| formula | space group | system | functional | remark | result |
|---|---|---|---|---|---|
| ordered K₀.₅Rb₁.₅GeAs₂ | Cm, monoclinic | - | HSE06 | - | density 3.682 g/cm³; mean distance to the nearest neighbour 2.891 Å; lattice constant a 15.60 Å; lattice constant b 6.618 Å; lattice constant c 7.303 Å; β of the conventional cell 117.6 ° |
| monoclinic Ca<sub>5</sub>MnO<sub>6</sub> | C2/m | (201) slab, top layer half a layer of Mn, then O, from the bulk band edges | HSE06 | - | surface ionization energy 4.22 eV |
| trigonal W<sub>4</sub>STe<sub>7</sub> | P3m1 | - | r2SCAN+rVV10 | - | lattice constant a 3.487 Å; lattice constant c 28.03 Å |
| tetragonal Hf<sub>2</sub>Ni<sub>2</sub>Zn | P4/mbm | - | r2SCAN | - | elastic constant (C11) 212 GPa; elastic constant (C12) 109 GPa; elastic constant (C13) 129 GPa; elastic constant (C33) 202 GPa; elastic constant (C44) 61.1 GPa; elastic constant (C66) 66.4 GPa |
| monoclinic Ca<sub>2</sub>HfSnO<sub>6</sub> | P2<sub>1</sub>/c | CB electrons | HSE06+SOC | - | highest power factor over relaxation time (with a coefficient of at least 100 microvolt per K, 300 K) 7.3 ×10¹⁰ W/(m K² s) |
| monoclinic C<sub>14</sub>H<sub>13</sub>NO<sub>4</sub> | Pc | - | r2SCAN+rVV10 | - | shear modulus 4.5 GPa; Young's modulus 12.2 GPa; Poisson ratio 0.35; density 1.48 g/cm³; hydrostatic bulk modulus 12.6 GPa; universal anisotropy index 2.4 |
| hexagonal Bi<sub>3</sub>SiO<sub>7</sub> | P6<sub>3</sub> | - | r2SCAN | - | energy of formation -1.65 eV/atom |
| hexagonal Li<sub>2</sub>Rh | P6/mmm | - | r2SCAN | - | states at the Fermi level 0.28 per eV per atom |
| orthorhombic Ta<sub>4</sub>ZrNbW<sub>2</sub>Co<sub>4</sub> | Amm2 | +1.5% biaxial strain in the (001) plane | PET-OMAD-S (machine-learned potential) | - | volume 15.1 Å³/atom |
| trigonal CoPd<sub>3</sub>Al<sub>6</sub> | P3m1 | - | r2SCAN | - | wavelength (dip in reflectance) 390 nm; reflectance (dip in reflectance) 37 % |
| tetragonal La<sub>2</sub>Ni<sub>2</sub>GeSi | P4mm | - | r2SCAN | - | interband ε2 (3 eV) 12; interband ε2 (5 eV) 10 |
| C10F4N4S4 | P21/c | on the lattice of C10H4N4S4 | rVV10 | doubtful | hole mass (harmonic mean over directions) 2.659 m_e |